Simulation summary

| Crystal | Symmetry | Method | Bulk elastic modulus [GPa] |
|---|---|---|---|
| Ca3Cu2Cd2P4 | No. 164 | PET-OMAD-S (machine-learned potential) | 69 |
| Sc4RhIr3 | I4/mmm | DFT-r2SCAN | 173 |